DFT results

DFT-r2SCAN predicts that Pb₂CaSrTe₄ (Imma) has a cell volume of 1130 Å³ and a number of formula units Z of 4.
DFT-r2SCAN gives Ni₄TaP₂ (P4₂/mnm) a cell volume of 161.0 Å³ and a number of atoms in the cell of 14.
SevenNet-0 (machine-learned potential) predicts that CaCoNiSi2 (Imma) has a cell volume (Z = 8) of 607.0 Å³ and a volume per atom of 15.17 Å³.
DFT-r2SCAN predicts that Ga₂InSb₃ (P3m1) has a cell volume (12 atoms) of 370.0 Å³.
DFT-r2SCAN gives NiRu₃Hf₈ (P4/mmm) a cell volume of 219.6 Å³ and a number of atoms in the cell of 12.
DFT-r2SCAN predicts that SnCuCsF₆ (I4̄m2) has a cell volume (Z = 2) of 347.6 Å³.
DFT-r2SCAN predicts that InPS₃Se (P1) has a cell volume (6 atoms) of 156.0 Å³.
DFT-r2SCAN gives HgY₁₆Si₃₁ (Fmm2) a cell volume of 3706 Å³ and a number of formula units Z of 4.
PET-OMat-S (machine-learned potential) gives HfZr2CN2 (P3m1) a cell volume of 73.80 Å³, a number of atoms in the cell of 6 and a volume per atom of 12.30 Å³.
MACE-MPA-0 (machine-learned potential) gives Ag₂CdPt (P4mm) a cell volume of 71.54 Å³, a number of atoms in the cell of 4 and a volume per atom of 17.89 Å³.
DFT-PBEsol gives IrSe2 (P42/mnm) a cell volume of 122.3 Å³ and a number of formula units Z of 2.
MS1 gives Bi₂STeH₂ (P3̄m1) a cell volume (6 atoms) of 114.2 Å³.
DFT-r2SCAN gives PbNiLa (P6₃/mmc) a cell volume of 149.3 Å³ and a number of atoms in the cell of 6.
DFT-PBEsol predicts that Zn₇Ag₅La (C2) has a cell volume of 445.6 Å³, a number of atoms in the cell of 26 and a volume per atom of 17.14 Å³.
DFT-PBE predicts that TiFePtNi (Pmmm) has a cell volume of 52.87 Å³ and a number of atoms in the cell of 4.
PW91 predicts that ZrS₂ (P4₂/nmc) has a cell volume (Z = 2) of 124.5 Å³.